TiNb in P-3c1, no. 165 / DFT-r2SCAN / cell volume V (24 atoms) 426.0 Å³
half-Heusler TiPtSn in F-43m / DFT-PBEsol / unit cell volume (12 atoms) 232.8 Å³
Ba2Bi2O5 in P21/c, no. 14 / DFT-HSE06 / unit cell volume 344.2 Å³ / number of atoms in the cell 18
L12 CrPd3 in Pm-3m / MS0 / unit cell volume (4 atoms) 57.51 Å³
Cs2Mg2W3O12 in P213 / DFT-r2SCAN / volume of the conventional unit cell 1300 Å³ / number of atoms in the cell 76
gallium tribromide in R-3c, no. 167 / PET-OMAD-S (machine-learned potential) / conventional cell volume (hexagonal axes, Z = 6) 613.8 Å³ / volume per atom 25.57 Å³
TaBC in Cmcm, no. 63 / DFT-r2SCAN / cell volume V 112.2 Å³ / number of atoms in the cell 12
Sc4Zr2ZnGaC2 in I4/mmm, no. 139 / r2SCAN-L / volume of the conventional unit cell 357.8 Å³ / number of formula units Z 2
BaCa2Sn3O9 in P4/mmm, no. 123 / MACE-MPA-0 (machine-learned potential) / cell volume V (Z = 1) 207.7 Å³
Ti3RhCo2Ir6 in P2/m, no. 10 / PET-OMat-S (machine-learned potential) / unit cell volume (12 atoms) 166.6 Å³
CuIn in R-3m, no. 166 / DFT-PBE / unit-cell volume (hexagonal axes, Z = 3) 110.8 Å³
RbSr2AsI2 in C2/m, no. 12 / DFT-r2SCAN / unit-cell volume (24 atoms) 971.3 Å³ / volume per atom 40.47 Å³